- a-Fe0.75B0.2Zr0.05: DFT (r2SCAN) (remark: a learned potential made the glass) volumetric mass density 7.29 g/cc
- tetragonal Ga3Nb [#139]: DFT (r2SCAN) crystal density 8.00 g/cc, formation energy with respect to competing phases -21 meV per atom, cohesive energy per atom 4.09 eV/atom, DOS at EF 0.15 per eV per atom
- NiAs-type MgTe [P63/mmc]: r2SCAN+rVV10 crystal density 4.85 g/cc, formation energy with respect to competing phases 29 meV per atom, cohesive energy per atom 3.15 eV/atom [experiment: MgTe (phase not stated): cohesive energy 132 kcal/mol (four-coordinate structure); MgTe (wurtzite, P63mc): density 3.85 g/cm³]
- triclinic O8Sb3Ta [#2]: r2SCAN+rVV10 crystal density 7.17 g/cc, formation energy with respect to competing phases 2 meV per atom, cohesive energy per atom 5.31 eV/atom
- Zr3BN5 [P21/c]: DFT (r2SCAN) crystal density 5.32 g/cc, formation energy with respect to competing phases 55 meV per atom, cohesive energy per atom 6.90 eV/atom
- monoclinic manganese metasilicate (MnSiO3) [#15]: r2SCAN+U+rVV10 crystal density 3.82 g/cc, formation energy with respect to competing phases -3 meV per atom [experiment: MnSiO3 (rhodonite, P-1): density 3.6 g/cm³ (specific gravity, natural gem mineral)]
- hexagonal B2Mg5 [#187]: DFT (r2SCAN) crystal density 2.03 g/cc, formation energy with respect to competing phases 21 meV per atom, cohesive energy per atom 3.05 eV/atom, DOS at EF 0.27 per eV per atom
- hexagonal GaNbZn [#194]: DFT (r2SCAN) crystal density 8.145 g/cc, average nearest-neighbour interatomic distance 2.574 Å, lattice constant a 4.208 Å, lattice parameter c 6.063 Å, average Nb-site bond length (14 nearest neighbors) 2.888 Å
- Hf5Ni [P4/mmm]: DFT (r2SCAN) crystal density 13.12 g/cc, average nearest-neighbour interatomic distance 2.938 Å, lattice constant a 3.156 Å, lattice parameter c 12.09 Å, average Ni-site bond length (12 nearest neighbors) 2.887 Å
- hexagonal Cr3SiTe4 [#191], spin-unpolarized: DFT (r2SCAN) crystal density 5.41 g/cc, cohesive energy per atom 2.70 eV/atom, DOS at EF 1.40 per eV per atom
- tetragonal CuMnZr4 [#123]: DFT (r2SCAN) crystal density 6.71 g/cc, formation energy with respect to competing phases 47 meV per atom, cohesive energy per atom 5.04 eV/atom, DOS at EF 0.81 per eV per atom
- cubic AlBr6Sc [#225]: hybrid DFT (HSE06) crystal density 3.387 g/cc, average nearest-neighbour interatomic distance 2.511 Å, lattice constant a 10.26 Å, average Al-site bond length (6 nearest neighbors) 2.493 Å
- melt-quenched amorphous TaNbOx (Ta:Nb = 60:40): r2SCAN+rVV10 (remark: a learned potential made the glass) volumetric mass density 6.15 g/cc
- cubic aluminum niobate (AlNbO4) [#227]: hybrid DFT (HSE06) crystal density 4.201 g/cc, average nearest-neighbour interatomic distance 1.787 Å, lattice constant a 8.347 Å, average distance d_avg from Nb to the 4 nearest atoms 1.838 Å
- CaRu2O5 [Pnma]: DFT (r2SCAN) crystal density 6.22 g/cc, formation energy with respect to competing phases 59 meV per atom, cohesive energy per atom 5.30 eV/atom
- fcc cobalt monohydride: DFT (r2SCAN) crystal density 7.42 g/cc, cohesive energy per atom 3.45 eV/atom